DFT results

In experiments on CaTiO3 (orthorhombic perovskite, Pnma), the smallest direct gap is 3.5 eV (Gamma-Gamma, approximate). Calculations on calcium titanium trioxide (CaTiO3) [#161] with HSE06 hybrid DFT yield a calculated least direct gap of 4.48 eV.
With PBE+D3(BJ), we obtain for a Va_Nb⁰ center in VNbSe4 [#187] (24-atom cell) a mean outward shift of the defect site's first shell of neighbours of -0.023 Å and a largest shift of a host atom of 0.070 Å.
With DFT (PBEsol), we obtain for Li2PtP [R3m] a resistivity at 300 K of a square wire 8 nm wide of 20.4 μΩ cm.
With DFT (PBE), we obtain for SmRh2In [#225] a shear modulus of 40.7 GPa and a Young's modulus of 110 GPa.
Calculations on KY2CuS4 [Cmcm] (+1% biaxial strain in the (001) plane) with DFT (PBEsol) yield a calculated band gap of 0.93 eV.
With r2SCAN meta-GGA, we obtain for Ta2H7SiAs3O18 [#1] a volume of 11.1 Å³ per atom.
Measurements on unstrained BeO (P63mc) find a longitudinal speed of sound of 12.4 km/s, a transverse speed of sound of 7.11 km/s (isotropic average) and a Debye temperature of 1173 K. Calculations on β-beryllium monoxide (+1.5% shear strain between [100] and [001]) with DFT (PBEsol) yield a longitudinal speed of sound in a polycrystal of 11.39 km/s, a transverse speed of sound in a polycrystal of 6.638 km/s and an elastic Debye temperature of 1138 K.
With r2SCAN meta-GGA, we obtain for NiCoAl2S4 [#82] a net magnetic moment of 0.38 μB per atom.
With rev-vdW-DF2, we obtain for ScSeCl [#59] a volume of 24.7 Å³ per atom.
With PBEsol+DMFT at 600 K, paramagnetic, we obtain for NaBiCu2O4 [#42] (double counting: following, kelvin: 600) a paramagnet's gap by DMFT of 0.4 eV, a paramagnet's largest lasting local moment along one axis by DMFT of 0.7 μB and a largest instantaneous local moment along one axis by DMFT of 0.90 μB.
With r2SCAN+rVV10, we obtain for PNS [Cc] a formation energy of -0.25 eV per atom.
With r2SCAN, averaged at 300 K, we obtain for zirconium(II) bromide (ZrBr2) [#160] a mean hole mass of 0.68 mₑ.